DFT results

Ta2SiC (No. 123) by DFT (PBEsol) => unit cell volume 55.16 Å³, number of formula units Z 1
Cu5Al9TiS20 (No. 166) by r2SCAN meta-GGA => unit cell volume (hexagonal axes, 210 atoms) 3656 Å³, volume per atom 17.41 Å³
Ag2CdSiSe2Te2 (No. 6) by DFT (PBEsol) => unit cell volume 442.2 Å³, number of formula units Z 2, volume per atom 27.64 Å³
Zn2STe (R3m) by DFT (PBEsol) => conventional cell volume (hexagonal axes) 281.7 Å³, number of atoms in the cell 12
Y4Pt3Sn (Pmm2) by r2SCAN meta-GGA => unit-cell volume 187.5 Å³, number of formula units Z 1
La2Te2S (Pnma) by HSE06 hybrid DFT => volume of the conventional unit cell 616.0 Å³, number of formula units Z 4, volume per atom 30.80 Å³
MgRu2Al3 (No. 123) by PET-OMAD-S (machine-learned potential) => cell volume (Z = 1) 87.68 Å³
Au2In2S3Te (No. 5) by AM05 => cell volume 407.8 Å³, number of formula units Z 2